Calculations on Cd2GeSiN4 in I-42m with PBEsol yield a cell volume V of 197.4 Å³ and a number of atoms in the cell of 16.
With r2SCAN+rVV10, we obtain for NaSr₂PuTe₄ in P2/m a cell volume of 276.2 Å³, a number of formula units Z of 1 and a volume per atom of 34.53 Å³.
With r2SCAN, we obtain for CaGa₂WTe₆ in P1 a cell volume (Z = 8) of 2639 Å³ and a volume per atom of 32.99 Å³.
With r2SCAN, we obtain for Cs₂AgPbBrCl₅ in I4 a cell volume V of 632.8 Å³, a number of formula units Z of 2 and a volume per atom of 31.64 Å³.
Calculations on MoReS₂Se₂ in P3m1 with LDA yield a unit cell volume (6 atoms) of 107.0 Å³.
Calculations on InI₂F in Cmcm with r2SCAN+rVV10 yield a unit cell volume (Z = 4) of 609.9 Å³ and a volume per atom of 38.12 Å³.
Calculations on FePd₆Au₂ in C2/m with r2SCAN yield a volume of the unit cell (18 atoms) of 274.5 Å³.
With PET-OMat-S (machine-learned potential), we obtain for Ta₂MoAl₈Ni in P3m1 a unit cell volume of 181.9 Å³ and a number of atoms in the cell of 12.
With r2SCAN, we obtain for FeRh₅Ir₂ in I4/mmm a unit-cell volume of 219.8 Å³ and a number of atoms in the cell of 16.
Calculations on Hf₃Mo₂Se₉Te in P3m1 with r2SCAN+rVV10 yield a unit cell volume (Z = 1) of 355.4 Å³ and a volume per atom of 23.69 Å³.
With r2SCAN+rVV10, we obtain for LiSnSbSe3 in P3m1 a cell volume V of 146.3 Å³ and a number of formula units Z of 1.
Calculations on Sc₄RhCo₂Ag in R3̄m with r2SCAN (remark: doubtful: a missing or small moment may come from starting with too little spin, or none) yield a conventional cell volume (hexagonal axes, Z = 3) of 397.8 Å³ and a volume per atom of 16.58 Å³.
Calculations on HgGa₂Te₄ in I4̄ with WC yield a volume of the unit cell of 437.7 Å³, a number of atoms in the cell of 14 and a volume per atom of 31.26 Å³.
Calculations on HfSnO₄ in P4̄m2 with PBEsol yield a cell volume of 67.24 Å³ and a number of formula units Z of 1.
With r2SCAN+U, we obtain for SrCo₂(PO₄)₂ in P1̄ a cell volume of 354.4 Å³, a number of formula units Z of 2 and a volume per atom of 13.63 Å³.
With r2SCAN, we obtain for CuSc2TaN4 in Pbca a cell volume V (64 atoms) of 766.7 Å³.